{"compound": "ordered In0.5Al0.5S", "space_group": "C2/c, #15", "system": "conduction electrons", "method": "HSE06 with spin–orbit coupling", "(S²σ/τ)_max at T = 600 K subject to abs(S) ≥ 100 μV/K [×10¹⁰ W/(m K² s)]": 9.2, "(S²σ/τ)_max at T = 900 K subject to abs(S) ≥ 100 μV/K [×10¹⁰ W/(m K² s)]": 19}
{"compound": "Sr3Al2N4", "space_group": "Pnna, #52", "system": "conduction electrons", "method": "r2SCAN with spin–orbit coupling", "(PF/τ)_max (300 K) [×10¹⁰ W/(m K² s)]": 2.5, "(PF/τ)_max (600 K) [×10¹⁰ W/(m K² s)]": 6.6, "(PF/τ)_max (900 K) [×10¹⁰ W/(m K² s)]": 11}
{"compound": "barium magnesium carbonate", "space_group": "R-3c, #167", "system": "conduction electrons", "method": "r2SCAN with spin–orbit coupling", "(S²σ/τ)_max at T = 300 K subject to abs(S) ≥ 100 μV/K [×10¹⁰ W/(m K² s)]": 6.5}
{"compound": "YBiSn2O7", "space_group": "Imma, #74", "system": "valence-band holes", "method": "r2SCAN with spin–orbit coupling", "(PF/τ)_max (300 K) [×10¹⁰ W/(m K² s)]": 5.1, "(PF/τ)_max (600 K) [×10¹⁰ W/(m K² s)]": 16, "(PF/τ)_max (900 K) [×10¹⁰ W/(m K² s)]": 25}